Computed values

We ran GGA-PBEsol on GaIn2Sb3 (No. 119) and found that its cell volume is 391.0 Å³ and its number of formula units Z is 2.
We ran r²SCAN on MoTi7Lu15LiO40 (No. 1) and found that its cell volume is 888.3 Å³ and its number of formula units Z is 1.
We ran r2SCAN+rVV10 on CdI2-type GeI2 and found that its cell volume is 106.7 Å³, its number of formula units Z is 1 and its volume per atom is 35.57 Å³.
We ran GGA-PBEsol on Ta2FeTiBa4O12 (No. 139) and found that its cell volume is 528.4 Å³ and its number of atoms in the cell is 40.
We ran SOGGA on AuCuGa2Te4 (I-42m) and found that its cell volume is 444.3 Å³ and its number of formula units Z is 2.
When GeSi4 (No. 119) is calculated with GFN1-xTB (tight binding), the cell volume is 448.5 Å³, the number of atoms in the cell is 20 and the volume per atom is 22.43 Å³.
We ran PET-MAD-S 1.6 (machine-learned potential) on Cu2SrSiTe4 (No. 23) and found that its cell volume (Z = 2) is 465.9 Å³.
We ran GGA-PBE on AgW3 (No. 221) and found that its cell volume is 64.55 Å³ and its number of formula units Z is 1.
When Ca3In2Sb4 (Pnnm) is calculated with GGA-PBEsol, the cell volume is 538.7 Å³ and the number of atoms in the cell is 18.
We ran HSE on CdO (No. 160) and found that its cell volume (hexagonal axes, 18 atoms) is 293.9 Å³.
When VAlO4 (No. 216) is calculated with MACE-MPA-0 (machine-learned potential), the cell volume (24 atoms) is 525.2 Å³ and the volume per atom is 21.88 Å³.
We ran DFT-LDA on MoTaN2 (No. 187) and found that its cell volume (Z = 1) is 40.43 Å³ and its volume per atom is 10.11 Å³.
When BiLa3Se3 (No. 5) is calculated with r2SCAN+rVV10, the cell volume (Z = 4) is 797.2 Å³.
When Ru4NiAl5 (P4/mmm) is calculated with r²SCAN, the cell volume is 130.0 Å³ and the number of formula units Z is 1.
When cubic perovskite AlBiO3 (Pm-3m) is calculated with GGA-PBE, the cell volume (Z = 1) is 54.52 Å³ and the volume per atom is 10.90 Å³.
We ran GGA-PBEsol on Y6CSb2S3 (No. 12) and found that its cell volume is 556.3 Å³ and its number of atoms in the cell is 24.